Calculated properties

With spin-polarised G₀W₀@HSE06 (with r2SCAN+U's spin-orbit coupling added), we obtain for AlVO₃ in R3̄, no. 148 (start: HSE06) a HSE06+G0W0 band gap with spin-orbit coupling of 2.87 eV, a CBM spin splitting (G0W0+SOC, HSE06 starting point) of 0.00 eV and an E(lowest empty d) − E_CBM (G₀W₀/HSE06 + SOC) of 0.00 eV.